DFT results

[HSE06] Aurivillius-phase barium bismuth tantalate [I4/mmm]: unit cell volume = 383.0 Å³, number of formula units Z = 2
[HSE06] Cr2Si9C9P4 [P3m1]: unit cell volume (24 atoms) = 270.7 Å³
[HSE06] Ag₂InGaF₆ [C2/m]: unit cell volume = 305.8 Å³, number of formula units Z = 2, volume per atom = 15.29 Å³
[PET-OMat-S (machine-learned potential)] CsPbCO₃F [P6̄m2]: unit cell volume (7 atoms) = 131.8 Å³
[r²SCAN] ScInTiZnN [Pmmm]: cell volume (5 atoms) = 82.40 Å³
[r²SCAN] Ba₂CaB₂Se₆ [C2/m]: cell volume V (22 atoms) = 610.1 Å³
[r²SCAN] KVO₂(SO₄) [P2₁2₁2₁]: conventional cell volume = 501.8 Å³, number of atoms in the cell = 36
[r²SCAN] Li9Ag4 [Fmm2]: volume of the conventional unit cell (104 atoms) = 1759 Å³, volume per atom = 16.91 Å³
[EAM (force field)] AuCu3-type MgPd₃: unit-cell volume = 64.04 Å³, number of atoms in the cell = 4
[r²SCAN] PbCd₂STe₂ [P3m1]: cell volume (6 atoms) = 203.5 Å³, volume per atom = 33.91 Å³
[r²SCAN] CsRb2MnO4 [I-4]: unit cell volume = 372.5 Å³, number of formula units Z = 2, volume per atom = 23.28 Å³
[GGA-PBEsol] Y₆Ga₆SeS₂ [C2/m]: unit-cell volume = 622.8 Å³, number of formula units Z = 2
[PET-OMat-S (machine-learned potential)] Sc₃IrZn₂ [I4/mmm]: unit-cell volume (Z = 4) = 432.0 Å³
[PBE+U] Y₂MnVO₆ [P2₁/c]: volume of the unit cell (Z = 2) = 233.6 Å³
[r²SCAN] Sr₂Ag₂Se₃ [C2/m]: volume of the unit cell (Z = 4) = 725.0 Å³, volume per atom = 25.89 Å³
[LDA] indium sulfide (In₂S₃) [R3̄m]: cell volume V (hexagonal axes) = 318.6 Å³, number of atoms in the cell = 15
[PET-OMat-S (machine-learned potential)] GeSi7 [P3m1]: volume of the unit cell = 166.1 Å³, number of atoms in the cell = 8
[revPBE+D3(BJ)] Ga₃P₂Sb [P3m1]: conventional cell volume = 138.0 Å³, number of formula units Z = 1
[r²SCAN] YThIr₂ [Amm2]: volume of the unit cell = 177.9 Å³, number of formula units Z = 2
[PET-MAD-S 1.6+D3(BJ) (machine-learned potential)] Sb₄Se₄TeS [C2/m]: unit cell volume = 550.2 Å³, number of formula units Z = 2, volume per atom = 27.51 Å³
[GGA-PBE] GeSi₆C₇ [I4̄m2]: unit cell volume = 300.4 Å³, number of formula units Z = 2
[MACE-MPA-0 (machine-learned potential)] V₃In [P6₃/mmc]: cell volume (8 atoms) = 125.8 Å³
[SevenNet-l3i5 (machine-learned potential)] ilmenite-type MnSnO3 [R-3]: unit cell volume (hexagonal axes) = 377.2 Å³, number of formula units Z = 6
[r²SCAN] Ta₃V₃Pt₂ [Pmm2]: unit-cell volume = 126.0 Å³, number of formula units Z = 1